At the r2SCAN meta-GGA level, MgZn (space group Pm-3m) shows a unit cell volume of 34.72 Å³ and a number of formula units Z of 1. According to DFT (PBEsol), SnGe2Se3 (space group Cm) has a cell volume of 284.3 Å³, a number of atoms in the cell of 12 and a volume per atom of 23.69 Å³. At the PET-OMAD-S (machine-learned potential) level, Sc2PbSe4 (space group Pnma) shows a unit cell volume (Z = 4) of 667.6 Å³ and a volume per atom of 23.84 Å³. According to DFT (PBEsol), TiCr5Si2 (space group P-4m2) has a cell volume of 93.10 Å³ and a number of atoms in the cell of 8.